Simulation summary

compound  space group  functional  remark  total magnetic moment [μB per formula unit]
NbTe5  Cmcm  vdW-DF3-opt2  -  0.00
Co2In3  P-3m1  r2SCAN meta-GGA  another spin order may be lower  2.16
Ge23O44(CO4)  C2  r2SCANh  -  0.00
RbYS2  P63/mmc  r2SCAN+rVV10  -  0.00
ScIn3Br6  R-3  vdW-DF-cx  -  0.00
NiSi2S5  P-1  r2SCAN+rVV10  -  0.00
Sr3GaTe4  R-3m  r2SCAN meta-GGA  -  0.00
Na2NpHfN4  P2/m  r2SCAN meta-GGA  -  0.00
Co2GeSi  P21  r2SCAN meta-GGA  -  0.00
Ti5Mn2C3  R-3m  DFT (PBE)  -  0.00
YNi3As2  C2/m  r2SCAN meta-GGA  -  0.00
Na2CdCl4  I-42d  r2SCAN meta-GGA  -  0.00